Calculated properties

| crystal | symmetry | method | result |
|---|---|---|---|
| Sc6Al2ON | Fm-3m, No. 225 | DFT-r2SCAN | stiffness coefficient c11 225 GPa; stiffness coefficient c12 55.7 GPa; stiffness coefficient c44 87.5 GPa |
| TiFeB3 | Cmcm | DFT-r2SCAN | stiffness coefficient c11 426 GPa; stiffness coefficient c12 92.2 GPa; stiffness coefficient c13 112 GPa; stiffness coefficient c22 556 GPa; stiffness coefficient c23 81.0 GPa; stiffness coefficient c33 608 GPa |
| Rh2PtIn | P4/mmm, No. 123 | DFT-r2SCAN | stiffness coefficient c11 295 GPa; stiffness coefficient c12 161 GPa; stiffness coefficient c13 191 GPa; stiffness coefficient c33 269 GPa; stiffness coefficient c44 120 GPa; stiffness coefficient c66 94.3 GPa |
| Rb3BaCe2S6 | C2/m, No. 12 | r2SCAN+rVV10 | stiffness coefficient c11 76.2 GPa; stiffness coefficient c12 25.0 GPa; stiffness coefficient c13 23.8 GPa; stiffness coefficient c22 76.0 GPa; stiffness coefficient c23 23.5 GPa; stiffness coefficient c33 59.3 GPa |
| ordered LaTe0.2S0.8 | Immm, No. 71 | r2SCAN+rVV10 | stiffness coefficient c11 131 GPa; stiffness coefficient c12 21.8 GPa; stiffness coefficient c13 86.4 GPa; stiffness coefficient c22 193 GPa; stiffness coefficient c23 21.7 GPa; stiffness coefficient c33 132 GPa |
| BaFeF4 | Cmc2_1, No. 36 | r2SCAN+U | stiffness coefficient c44 20.9 GPa; stiffness coefficient c55 29.5 GPa; stiffness coefficient c66 26.0 GPa |
| C10H16Cl4Se | C2/c, No. 15 | r2SCAN+rVV10 | stiffness coefficient c46 -0.2 GPa |
| Ca5Ni4 | C2/m, No. 12 | DFT-r2SCAN | stiffness coefficient c46 3.0 GPa |
| MnV5O12 | C2, No. 5 | r2SCAN+U | stiffness coefficient c11 112 GPa; stiffness coefficient c12 50.6 GPa; stiffness coefficient c13 43.3 GPa; stiffness coefficient c22 92.7 GPa; stiffness coefficient c23 37.9 GPa; stiffness coefficient c33 114 GPa |
| Zn2Pd3O8 | C2/m, No. 12 | DFT-r2SCAN | stiffness coefficient c44 70.0 GPa; stiffness coefficient c55 57.5 GPa; stiffness coefficient c66 6.5 GPa; stiffness coefficient c15 21.2 GPa; stiffness coefficient c25 -11.4 GPa; stiffness coefficient c35 -10.9 GPa |
| Au2Sn | I4/mmm, No. 139 | DFT-r2SCAN | stiffness coefficient c11 100 GPa; stiffness coefficient c12 77.2 GPa; stiffness coefficient c13 88.7 GPa; stiffness coefficient c33 217 GPa; stiffness coefficient c44 20.1 GPa; stiffness coefficient c66 17.7 GPa |
| La2Ni | C2/m, No. 12 | DFT-r2SCAN | stiffness coefficient c44 10.0 GPa; stiffness coefficient c55 12.5 GPa; stiffness coefficient c66 12.7 GPa; stiffness coefficient c15 -5.4 GPa; stiffness coefficient c25 -0.4 GPa; stiffness coefficient c35 8.2 GPa |